Computed values

Q: What does r2SCAN+U give for Ni17 O20 Rh2 (P-1)?
A: The unit cell volume is 368.9 Å³, the number of formula units Z is 1 and the volume per atom is 9.460 Å³.

Task: estimate the DFT (PBEsol) result for CuAu-ordered GaAs0.5P0.5.
Answer: unit cell volume 85.31 Å³ and number of atoms in the cell 4

Task: estimate the LAK result for Ag1 As2 Au2 K3 (C2/m).
Answer: unit cell volume (16 atoms) 470.0 Å³

Q: What does vdW-DF-cx give for Mg2PI (R3m)?
A: The unit cell volume (hexagonal axes, 12 atoms) is 366.3 Å³ and the volume per atom is 30.52 Å³.